Computed values

1. lanthanum zinc titanate (La2ZnTiO6) in No. 148: DFT-HSE06 volume of the unit cell (hexagonal axes) 367.2 Å³, number of atoms in the cell 30
2. W3NbC4 in No. 35: DFT-PBEsol cell volume (16 atoms) 168.3 Å³
3. Ba13Sr3 in No. 38: DFT-r2SCAN volume of the conventional unit cell 2081 Å³, number of formula units Z 2
4. GaCuO2 in C2/m: MS-B86bl cell volume 89.85 Å³, number of formula units Z 2, volume per atom 11.23 Å³
5. copper zinc tin sulphide (Cu2ZnSnS4) in No. 26: PET-OMat-S (machine-learned potential) unit cell volume (Z = 2) 326.9 Å³
6. KAgO2 in No. 15: SevenNet-l3i5 (machine-learned potential) unit-cell volume (Z = 4) 334.4 Å³
7. MgCdBe2Se4 in No. 156: r²SCANh volume of the conventional unit cell (8 atoms) 176.1 Å³, volume per atom 22.02 Å³
8. TaPt2Al5 in No. 139: MACE-MPA-0 (machine-learned potential) volume of the conventional unit cell (16 atoms) 245.4 Å³, volume per atom 15.34 Å³